DFT results

crystal; symmetry; case; functional; remark; result
NiMnSc₂O₆; #14; (010) facet, 5.3 Å thick film; PBEsol; not the ground state; magnetic moment per atom 0.50 Bohr magnetons per atom
Mn₂DyGe₂; #139; -; r2SCAN; -; "V_zz at the Mn nucleus -0.16 ×10²¹ V/m²; Mn-site field-gradient asymmetry parameter 0.57; Mn quadrupolar coupling magnitude 1.31 MHz; position of the highest-frequency peak in the manganese NQR spectrum 0.372 MHz; V_zz at the Ge nucleus 9.08 ×10²¹ V/m²; Ge-site field-gradient asymmetry parameter 0.00"
Pb2US4I; C2/m; -; r2SCAN+rVV10; -; "shortest U–S distance 2.56 Å; shortest Pb–S distance 2.81 Å; shortest Pb–I distance 3.32 Å"
CoAgCuBr₄; #82; +3% axial strain in the [110] direction; PBEsol; -; mean atomic volume 26.6 Å³/atom
ZrCu4; I4/m; -; r2SCAN; -; "shortest Cu–Cu bond length 2.42 Å; shortest Zr–Cu distance 2.71 Å"
Os₄La₇C₉; #12; -; r2SCAN; -; "single-crystal elastic constant C44 34.0 GPa; single-crystal elastic constant C55 61.7 GPa; single-crystal elastic constant C66 26.4 GPa; single-crystal elastic constant C15 5.7 GPa; single-crystal elastic constant C25 4.6 GPa; single-crystal elastic constant C35 -36.3 GPa"
Ag₄Pd₅Mg; #123; -; r2SCAN; -; mean atomic volume 16.0 Å³/atom
AlZnPS; #160; -; r2SCAN; -; "V_zz at the Zn nucleus -4.10 ×10²¹ V/m²; Zn-site field-gradient asymmetry parameter 0.00; Zn quadrupolar coupling magnitude 12.1 MHz; position of the highest-frequency peak in the zinc NQR spectrum 3.63 MHz; V_zz at the Al nucleus 1.71 ×10²¹ V/m²; Al-site field-gradient asymmetry parameter 0.00"
NpBiCeN₂; #107; -; r2SCAN; -; "imaginary part of the dielectric constant due to interband transitions at 0.5 eV 21; imaginary part of the dielectric constant due to interband transitions at 0.75 eV 21; imaginary part of the dielectric constant due to interband transitions at 1 eV 20; imaginary part of the dielectric constant due to interband transitions at 1.25 eV 18; imaginary part of the dielectric constant due to interband transitions at 1.5 eV 12; imaginary part of the dielectric constant due to interband transitions at 2 eV 11"
Ag2Au9Zn4; P-3m1; -; r2SCAN; -; mean atomic volume 17.5 Å³/atom
Ba3Fe2WO9; P-3m1; -; r2SCAN + spin-orbit coupling; -; "magnetocrystalline anisotropy energy per unit volume 0.062 MJ/m³; MAE 0.038 meV per magnetic atom"
CoSr₂TlO₅; #36; -; r2SCAN+U; -; "electron effective mass along b 0.45 m0; electron effective mass along [100] 0.61 m0; electron mass parallel to the c-axis 0.99 m0"
FeCo5; P-3m1; -; r2SCAN; -; "L* value 76; a* (CIELAB colour) 1; b* coordinate in CIELAB colour space -4; C* (CIELAB color) 4"
La₄CO₃; #65; -; r2SCAN; -; "single-crystal elastic constant C11 198 GPa; single-crystal elastic constant C12 67.3 GPa; single-crystal elastic constant C13 92.8 GPa; single-crystal elastic constant C22 238 GPa; single-crystal elastic constant C23 70.6 GPa; single-crystal elastic constant C33 211 GPa"
aluminium orthovanadate; #12; native oxygen interstitial; r2SCAN with HSE06 band edges; -; "zero-phonon energy for electron capture at a centre of charge +1 2.19 eV; reorganisation energy λ for electron capture by a centre of charge +1 1.18 eV; mean phonon energy ħω for electron capture at q = +1 82 meV; Huang–Rhys factor (lower bound) for electron capture in the +1 charge state 14.4; classical barrier height E_b for radiationless electron capture at defect charge +1 0.21 eV; photoluminescence peak energy for radiative recombination of a conduction-band electron with the defect in charge state +1 1.01 eV"
W₈Ta₂Nb; #12; -; rev-vdW-DF2; doubtful: it includes the strain energy of another functional's geometry; formation energy -0.07 eV/atom